According to GFN1-xTB (tight binding), zinc-blende AlP (F-43m) has a unit-cell volume (Z = 4) of 172.0 Å³.
According to HSE06, TaSbO4 (Pnna) has a conventional cell volume (Z = 4) of 328.6 Å³.